When AgPdO(PO$_4$) in #2 is calculated with r²SCAN, the EFG V$_{zz}$ (Ag) is -6.21 ×10²¹ V/m², the Ag quadrupolar asymmetry parameter η$_Q$ is 0.91, the EFG V$_{zz}$ (P) is -1.76 ×10²¹ V/m² and the P quadrupolar asymmetry parameter η$_Q$ is 0.29.
When La$_2$Co$_2$Ni in #12 is calculated with r²SCAN, the plasma frequency is 1.65 eV, the √⟨v_F²⟩ is 1.83 ×10⁵ m/s, the product of resistivity and mean free path is 36.8 ×10⁻¹⁶ Ω m², the min. plasma freq. is 1.55 eV, the largest principal plasma frequency is 1.81 eV and the ρ × λ (best axis) is 30.6 ×10⁻¹⁶ Ω m².
We ran r²SCAN on Ba$_2$GeSi$_3$ in #69 and found that its unscreened plasma energy of the conduction electrons is 4.29 eV, its minimum Drude plasma frequency over polarization directions is 2.23 eV, its lowest plasmon energy is 11.78 eV, its plasmonic quality factor −ε$_1$/ε$_2$ at 633 nm is 0.43, its absorptance averaged over the solar spectrum in the opaque limit is 45 % and its visible light transmittance of a 10 nm film is 51 %.
When C incorporated on the O sublattice in Ca$_3$WO$_6$ in #148 (site (0.03, 0.19, 0.4), multiplicity 18, Wyckoff letter f) is calculated with r²SCAN with HSE06 band edges (remark: further charges may be stable), the emission FWHM at 300 K for hole capture in charge state +1 is 0.75 eV.
We ran the study of a defect in HSE06 (with r²SCAN's lattice and size correction) on Zr incorporated on the Lu sublattice in Lu$_3$TaO$_7$ in #20 and found that its HSE06 donor charge transition level below the conduction band minimum is 1.19 eV, its defect acceptor ionization energy E$_A$ − E$_V$ calculated with HSE06 is 3.93 eV and its distance of the deepest charge transition level from the closer band edge, calculated with HSE06 is 1.19 eV.
We ran r²SCAN+rVV10 on P63/mmc WS2(0001) on R-3m SnSb2Te4(0001) and found that its work of separation (WoS) is 0.260 J/m2, its shortest film–substrate distance is 3.48 Å and its interface dipole potential is 0.0512 eV.
We ran r²SCAN on BaPbSi$_3$O$_9$ in #188 and found that its convex hull distance ΔE$_{hull}$ is 0.0 meV/atom, its cohesive energy per atom is 5.85 eV/atom, its density ρ is 4.68 g/cm³ and its ΔE$_f$ with SOC is -2.652 eV/atom.
We ran r²SCAN on Ac2ZnIn in Fm-3m and found that its mean atomic volume is 32.7 Å³ per atom.
We ran PET-OMat-S (machine-learned potential) on CuFeBr$_2$I$_2$ in #1 (-1% isotropic strain within the (010) plane) and found that its strain-induced change in total energy is 0.396 meV/atom and its mean in-plane normal stress in the tension-positive convention is -0.171 GPa.
We ran GGA-PBEsol on CaLaSe$_2$ in #123 (-1.5% isotropic strain within the (001) plane) and found that its average DOS within approximately ±0.2 eV of the Fermi level is 0.328 states/eV per atom, its average Fermi velocity is 7.284 10⁵ m/s, its strain-induced change in total energy is 7.306 meV/atom and its mean in-plane normal stress in the tension-positive convention is -2.905 GPa.
We ran r²SCAN on CaFe5As3 in P21/m and found that its plasma frequency is 2.04 eV, its √⟨v_F²⟩ is 2.44 ×10⁵ m/s, its product of resistivity and mean free path is 31.6 ×10⁻¹⁶ Ω m², its min. plasma freq. is 1.64 eV, its largest principal plasma frequency is 2.37 eV and its ρ × λ (best axis) is 23.3 ×10⁻¹⁶ Ω m².
When beta-Li$_5$AlO$_4$ (at a temperature of 300 K) is calculated with r²SCAN, the median free path of the heat carriers is 25 nm, the thermal-conductivity-weighted median phonon group velocity is 4.6 km/s and the median phonon lifetime (heat-carrying modes) is 4.5 ps.